Computed values

Compound; Space group; Case; Theory; Remark; Result
C13H14BrNO3S; P-1, No. 2; -; r2SCAN+rVV10; -; "n(C 2p) per atom summed over filled states 2.9; carbon 2p band centre (filled states only, valence band top at zero) -4.25 eV; n(H 1s) per atom summed over filled states 0.6; hydrogen 1s band centre (filled states only, valence band top at zero) -5.53 eV; n(O 2p) per atom summed over filled states 4.9; oxygen 2p band centre (filled states only, valence band top at zero) -2.71 eV"
Ti6Ir5Ga; C2/m, No. 12; -; r²SCAN; -; "Ti 3d partial density of states at the Fermi level per eV per Ti atom 0.33; Ir 5d partial density of states at the Fermi level per eV per Ir atom 0.10; Ga 4s partial density of states at the Fermi level per eV per Ga atom 0.035; Ga 4p partial density of states at the Fermi level per eV per Ga atom 0.11"
EuIn2Pb; P4/mmm, No. 123; -; HSE06; -; calculated band-gap energy 0.00 eV
Ta2MoGa2; P4/mbm, No. 127; -; PET-OMAD-S (machine-learned potential); -; "stiffness matrix element C44 142.7 GPa; Poisson's ratio (Voigt–Reuss–Hill average) 0.278; vL (polycrystal) 5.131 km s⁻¹; shear sound speed (polycrystalline) 2.847 km s⁻¹; elastic Debye temperature θD 376.8 K"
In3AlO6; R-3, No. 148; -; HSE06; -; calculated band-gap energy 3.34 eV
ZnC2O4; P2_1/c, No. 14; interstitial H (H_i); DD-RSH-CAM; -; "(−/+) level relative to the valence band maximum 4.94 eV; (−/+) level's depth below the conduction band minimum 2.85 eV"
Co2NiGa; Cmcm; -; r²SCAN; -; "largest sphere-integrated spin magnetisation 1.84 μ_B; energy difference E_non-AM − EAM between the most stable non-altermagnetic and altermagnetic orders -357 meV per magnetic atom"
Fd-3m TiW(110) [bcc (110)]/F-43m ZnS(110) contact; -; -; r2SCAN+rVV10 with HSE06 band edges; this method failed a lab check: a barrier's change between two metals on one substrate; "Schottky barrier height for electrons 0.75 eV; Schottky barrier height for holes 2.65 eV"
AgSbCl6; C2/m; -; r2SCAN+rVV10; -; "minimum Sb–Cl interatomic distance 2.39 Å; minimum Ag–Cl interatomic distance 2.67 Å"
RbInSnCl4; I4mm; -; r2SCAN+rVV10 shifted to the HSE06 gap; -; "calculated absorption edge offset above Eg 0.00 eV; α at 589 nm (direct transitions only) 9.2 per μm; ideal PCE at 0.5 μm absorber thickness (direct transitions only) 21.4 %"
GaIF; P-1, No. 2; -; r2SCAN+rVV10; -; valence-band separation Ev1 − Ev2 0.16 eV
Hf3HgB4Bi; P3m1, No. 156; -; r²SCAN; -; volume per atom 14.6 Å3/atom
CuMg30AlO32; P4/mmm, No. 123; -; r²SCAN; -; "u_rms of O along c at 298 K 0.063 Å; O RMS displacement ⊥ c at 298 K 0.063 Å"
LaTi3NbN5(106); Pmmn, No. 59; -; GGA-PBEsol; -; surface energy per unit area 1.31 J/m2
CaVZnF6; P312, No. 149; -; GGA-PBEsol; -; lowest ω_opt(Γ) (< 0 if imaginary) 111.3 1/cm
Gd2NH(10-14); R-3m, No. 166; -; r²SCAN; -; surface energy per unit area 0.91 J/m2